Calculated properties

Crystal & Space group & Functional & Superconducting temperature by anisotropic Eliashberg theory, with spin-orbit coupling [K] \\
\hline
TiZr3Hf5 & P-62m & anisotropic Eliashberg theory in PBEsol, with spin-orbit coupling & 0.8 \\